{"formula": "Zr3Se", "case": "(110) film, about 8 Å thick, with Ti for the outermost Zr", "xc": "GGA-PBEsol", "magnetic moment per atom [μB per atom]": 0.11}
{"formula": "monoclinic Na2ZrTeSe2", "sg": "C2/m, No. 12", "xc": "r2SCAN+rVV10", "occupied Se 4p band center relative to the valence band maximum [eV]": -2.42}
{"formula": "ZnNiMnTe3", "sg": "P21/m", "xc": "r2SCAN+rVV10", "average atomic basin volume of zinc from Bader analysis [Å3]": 14.9, "average atomic basin volume of nickel from Bader analysis [Å3]": 12.9, "average atomic basin volume of manganese from Bader analysis [Å3]": 12.6, "average atomic basin volume of tellurium from Bader analysis [Å3]": 35.4}
{"formula": "orthorhombic Y2B3C2", "sg": "Cmmm, No. 65", "xc": "r²SCAN", "unscreened free-carrier plasma energy ħω_p [eV]": 4.73, "minimum unscreened plasma energy over polarizations [eV]": 4.11, "first (lowest) plasmon energy [eV]": 15.84, "solar absorptance αs (opaque) [%]": 53, "visible light transmission (VLT) through a 10 nm film [%]": 51, "spectral width of the hyperbolic regime [eV]": 0.00}
{"formula": "triclinic C20H34N4O4S2", "sg": "P-1, No. 2", "xc": "r2SCAN+rVV10", "electric field gradient (EFG) Vzz at sulfur nuclei [×10²¹ V/m²]": 17.4, "(Vxx − Vyy)/Vzz at the S site": 0.83, "absolute value of eQV_zz/h at the sulfur nucleus [MHz]": 29.2, "highest pure quadrupole resonance frequency of sulfur [MHz]": 16.2}
{"formula": "F-43m ZnS (110) covered by Ibam SiSe2 (110)", "xc": "r2SCAN+rVV10", "work of separation (WoS) [J/m²]": 0.27, "minimum interfacial distance [angstrom]": 2.79, "interface dipole Δ [eV]": -0.56}
{"formula": "orthorhombic TiFe14Ge", "sg": "Cmmm, No. 65", "xc": "r²SCAN", "n(Ge 4p) per atom summed over filled states": 3.4, "centroid of the occupied Ge 4p PDOS (EF = 0) [eV]": -4.39}
{"formula": "tetragonal LaRh2P2(100)", "sg": "I4/mmm, No. 139", "case": "thickness t = 8.3 Å", "xc": "r²SCAN", "surface energy [J/m²]": 1.42}
{"formula": "orthorhombic La2Pd3Zn5", "sg": "Ibam, No. 72", "xc": "r²SCAN", "spectral width of the hyperbolic regime [eV]": 0.00, "average interband ε₂ between 800 and 2500 nm": 51}
{"formula": "trigonal Li2Ba3PaO6", "sg": "P-3m1, No. 164", "xc": "r²SCAN", "small-sphere absorption in water over the 400–700 nm range [μm²/μm³]": 1.7, "small-sphere absorption in water over the 700–1350 nm range [μm²/μm³]": 5.7}
{"formula": "MgCd3Te4", "sg": "P-43m", "case": "neutral Te vacancy, Te-rich", "xc": "r2SCAN+rVV10", "formation energy without structural relaxation [eV]": 4.00, "change in total magnetic moment [μ_B]": 0.0}
{"formula": "monoclinic ordered BaSe0.25S0.75", "sg": "P2/m, No. 10", "case": "temp. 300 K", "xc": "r2SCAN+rVV10", "κL along a in a single 100 nm grain [W m-1 K-1]": 2.2, "b-axis lattice thermal conductivity of a single 100 nm grain [W m-1 K-1]": 2.5, "c-axis κph within one 100 nm crystallite [W m-1 K-1]": 2.7}
{"formula": "orthorhombic Na2CaHgSb2", "sg": "Pmc21, No. 26", "xc": "r2SCAN+rVV10", "formation energy from the elements [eV per atom]": -0.68}
{"formula": "cubic LiHfIrGe", "sg": "F-43m, No. 216", "xc": "DD-r2SCANH", "calculated direct gap Eg,dir [eV]": 2.288}
{"formula": "Mg6SnO8", "sg": "Fm-3m", "xc": "r²SCAN", "average self-force constant of Mg [N/m]": 164, "average self-force constant of Sn [N/m]": 575, "average self-force constant of O [N/m]": 200}
{"formula": "orthorhombic Ga2GeO5", "sg": "Cmcm, No. 63", "case": "Al on the Ge site (Al_{Ge})", "xc": "HSE", "remark": "further charges may be stable", "(−1/+1) CTL above the VBM [eV]": 1.33, "(−1/+1) CTL below the CBM [eV]": 3.22}
{"formula": "orthorhombic FeCoRhIr", "sg": "Pmmm, No. 47", "xc": "r²SCAN", "density of electronic states at εF [per eV per atom]": 0.56}
{"formula": "malayaite (CaSnSiO5)", "case": "(110) face, terminated by O over CaSiO, from the bulk band edges", "xc": "HSE", "surface EA [eV]": 3.18}
{"formula": "tetragonal CaRhBi2", "sg": "P4/nmm, No. 129", "case": "Pb on the Bi site (Pb_{Bi}) (8-fold site), substitution level 1/16", "xc": "AM05", "electronic DOS in a window of about ±0.4 eV centered on the Fermi energy [states/eV per atom]": 0.600}
{"formula": "orthorhombic BaSrLaBiO6", "sg": "P222, No. 16", "xc": "r2SCAN shifted to the HSE06 gap", "direct absorption edge (α = 1 μm⁻¹) [eV]": 3.97, "calculated optical absorption onset relative to Eg [eV]": 0.41, "direct absorption edge (α = 10 μm⁻¹) [eV]": 4.33, "coefficient of direct absorption for 589 nm light [per μm]": 0.00, "ideal solar conversion efficiency of a 0.5 micron thick PV cell without phonon-assisted absorption [%]": 0.1}
{"formula": "triclinic Cs4Co3F10", "sg": "P-1, No. 2", "xc": "r2SCAN+U", "RMS atomic displacement (F, a axis, 298 K) [angstrom]": 0.135, "root-mean-square displacement of fluorine atoms along b at 298 K [angstrom]": 0.134, "r.m.s. amplitude of thermal vibration of F along the c-axis at T = 298 K [angstrom]": 0.152}
{"formula": "a-SiO2", "case": "O vacancy defect (Vac_{O}), averaged over sites", "xc": "HSE", "remark": "this method missed its lab check; a learned potential made the glass; HSE06 spreads holes too much in silica", "ε_vert(+2→+1) − E_VBM [eV]": 5.77, "vertical transition level (+2 → +1), depth below the conduction band minimum [eV]": 1.72, "ε_vert(+1→0) − E_VBM [eV]": 5.18, "vertical transition level (+1 → 0), depth below the conduction band minimum [eV]": 2.31, "ε_vert(-1→0) − E_VBM [eV]": 5.34, "vertical transition level (-1 → 0), depth below the conduction band minimum [eV]": 2.15}
{"formula": "tetragonal SrFe2PAs", "sg": "I4mm, No. 107", "xc": "GGA-PBEsol", "electronic DOS in a window of about ±0.2 eV centered on the Fermi energy [states/eV per atom]": 0.542, "shear modulus (VRH average) [GPa]": 55.36, "Hill-averaged Young's modulus [GPa]": 138.0, "elastic constant C11 [GPa]": 213.4, "elastic constant C12 [GPa]": 68.37, "elastic constant C13 [GPa]": 66.96}
{"formula": "tetragonal MgPt7Bi2P2", "sg": "I4/mmm, No. 139", "xc": "r²SCAN", "unscreened free-carrier plasma energy ħω_p [eV]": 4.26, "minimum unscreened plasma energy over polarizations [eV]": 3.19, "first (lowest) plasmon energy [eV]": 16.44, "LSPR quality factor −ε′/ε″ (λ = 633 nm)": 0.22, "solar absorptance αs (opaque) [%]": 35, "visible light transmission (VLT) through a 10 nm film [%]": 17}
{"formula": "cubic TiRh3", "sg": "Pm-3m, No. 221", "xc": "WC", "electronic DOS in a window of about ±0.4 eV centered on the Fermi energy [states/eV per atom]": 0.923}
{"formula": "rhombohedral Na3Li(SO4)2·6H2O", "sg": "R3c, No. 161", "lab value": "a = 8.44, c = 30.19 Å", "xc": "MS2", "a-axis lattice constant [angstrom]": 8.409, "cell length c [angstrom]": 30.158}
{"formula": "tetragonal HfNb4Mn5", "sg": "P4/mmm, No. 123", "xc": "r²SCAN", "shortest Nb–Mn bond length [angstrom]": 2.60, "shortest Hf–Mn bond length [angstrom]": 2.73}
{"formula": "hexagonal PrRhIn", "sg": "P-62m, No. 189", "xc": "r²SCAN", "elastic constant C11 [GPa]": 130, "elastic constant C12 [GPa]": 74.9, "elastic constant C13 [GPa]": 81.9, "elastic constant C33 [GPa]": 125, "elastic constant C44 [GPa]": 44.5}
{"formula": "triclinic C16H20CoN14S2", "sg": "P-1, No. 2", "xc": "r2SCAN+rVV10", "elastic constant C45 [GPa]": 1.6, "elastic constant C46 [GPa]": -1.2, "elastic constant C56 [GPa]": -2.0}
{"formula": "tetragonal CaTaIr2Al", "sg": "I-4m2, No. 119", "xc": "r²SCAN", "electron-phonon interaction constant λel-ph": 0.50, "proportion of the total e-ph coupling strength λ carried by the three lowest-lying branches [%]": 49, "critical temperature for superconductivity [K]": 0.86, "anisotropic superconducting transition temperature [K]": 1.0, "superconducting transition temperature from the McMillan formula [K]": 1.0, "critical temperature Tc estimated with the Allen–Dynes equation [K]": 1.1}
{"formula": "tetragonal CdP2", "sg": "I4122, No. 98", "case": "temp. 600 K", "xc": "r²SCAN", "a-axis phonon thermal conductivity κph [W m-1 K-1]": 2.0, "phonon thermal conductivity along b [W m-1 K-1]": 2.0, "c-axis phonon thermal conductivity kph [W m-1 K-1]": 3.3}
{"formula": "orthorhombic BaLuGaO4", "sg": "Pnma, No. 62", "xc": "r2SCAN+rVV10", "formation energy from the elements [eV per atom]": -3.02}